With r2SCAN+D3(BJ), we obtain for AuCoCl3 (Cmc21, #36) (remark: doubtful) a hole effective mass mh* harmonically averaged over directions of 3.376 mₑ. Calculations on NaV2Br6 (C2/m, #12) with r2SCAN+U+rVV10 yield a V local moment of 2.25 μB. Calculations on Ag4ZnPd3O8 (C2/m, #12) with r2SCAN yield a DOS at EF of 0.27 per eV per atom. Calculations on SrRh2P2 (P3221, #154) with r2SCAN yield an enthalpy of formation of -1.10 eV/atom.